D022 WNi₃; DFT (r2SCAN); magnetic moment per formula unit 0.00 μB